Simulation summary

pseudowollastonite-type SrGeO3 (space group C2/c) by HSE06 -> magnetic moment 0.00 μB/formula unit
Ba4Hf3O10 (space group I4/mmm) by r2SCAN -> total magnetic moment per formula unit 0.00 μB
tetragonal Cu2SrAs2 (space group No. 139) by r2SCAN -> magnetic moment 0.00 μB per formula unit
tetragonal RhSr2 (space group No. 140) by r2SCAN -> magnetic moment per formula unit 0.00 μB